First-principles data

YbLiH3 in Pnma / r²SCAN / magnetic moment: 0.00 μB/formula unit
Co2Pt3Cu in P4/mmm / PBEsol+SOC / magnetic moment: 4.73 μB/formula unit
Sn2Pu in I4_1/amd / r²SCAN / magnetic moment: 0.00 μB/formula unit
RuNb2P3 in R32 / r²SCAN / magnetic moment: 0.00 μB/formula unit
Li4MgCr3O8 in R-3m / r²SCAN (remark: another spin order may be lower) / magnetic moment: 8.0 μB/formula unit
SnFe5Y in P4/nmm / r²SCAN (remark: the magnetic order is undecided) / magnetic moment: 0.00 μB/formula unit
Zr2TaSi2 in Cmmm / r²SCAN / magnetic moment: 0.00 μB/formula unit
NiLu2BaO5 in Immm / r²SCAN / magnetic moment: 0.00 μB/formula unit
Cu2Ir3Ac in P6/mmm / PBE / magnetic moment: 0.00 μB/formula unit
KV2S2O in P4/mmm / PBEsol / magnetic moment: 0.00 μB/formula unit
ZnTa2O6 (zinc tantalate) in Imm2 / r²SCANh / magnetic moment: 0.00 μB/formula unit
B2 RhMn / LDA (remark: other calculations of this phase find no net moment) / magnetic moment: 3.99 μB/formula unit
InZr3N in Pm-3m / r²SCAN+rVV10 / magnetic moment: 0.00 μB/formula unit
ScSbO3 in R3m / r²SCAN+rVV10 / magnetic moment: 0.00 μB/formula unit
MnN2Se2 in P-3m1 / TASK (remark: another spin order may be lower) / magnetic moment: 3.0 μB/formula unit
AlPt5Fe3 in C2 / r²SCAN / magnetic moment: 10.57 μB/formula unit
CdAg2SiSe2S2 in C2 / vdW-DF-cx / magnetic moment: 0.00 μB/formula unit
Bi2GaNaRb2 in Ibam / r²SCAN+rVV10 / magnetic moment: 0.00 μB/formula unit
NiAs-type BaO in P63/mmc / r²SCAN / magnetic moment: 0.00 μB/formula unit
Pt3V2S4Se6 in P3m1 / HSE06+D3(BJ) (remark: another spin order may be lower) / magnetic moment: 2.08 μB/formula unit
Co3Ti in I4/mmm / PBE / magnetic moment: 2.90 μB/formula unit
Mn3NbTe4 in P-43m / LDA (remark: another spin order may be lower) / magnetic moment: 11.40 μB/formula unit
NbTaS4 in Pmmn / r²SCAN+D4 / magnetic moment: 0.00 μB/formula unit
ZrScP in Pnma / r²SCAN / magnetic moment: 0.00 μB/formula unit
Rh4CaP3 in P4/mmm / r²SCAN / magnetic moment: 0.00 μB/formula unit
Ag3AsI6 in R3 / r²SCAN / magnetic moment: 0.00 μB/formula unit
Rb4FeCrO8 in Pmn21 / r²SCAN+U (remark: the magnetic order is undecided) / magnetic moment: 2.00 μB/formula unit
Ni3Fe9O16 in Pmm2 / PBE+U (remark: another spin order may be lower) / magnetic moment: 1.99 μB/formula unit
Ga2AgLiTe4 in I-4 / r²SCAN+rVV10 / magnetic moment: 0.00 μB/formula unit
CrS (chromium(II) sulfide) in P6_3/mmc / PBEsol+SOC (remark: not the ground state) / magnetic moment: 2.37 μB/formula unit
WTe2 (tungsten ditelluride) in R-3m / r²SCAN+rVV10 / magnetic moment: 0.00 μB/formula unit
NiCoFeMn in Pmm2 / vdW-DF2 / magnetic moment: 0.00 μB/formula unit